First-principles data

* ordered InSb0.5As0.5 in P-4m2, Sc in dilute solid solution: r²SCAN+rVV10 (remark: it replaces In) enthalpy of solution at saturation 1.53 eV, solute-induced volume change -0.3 Å³ per solute atom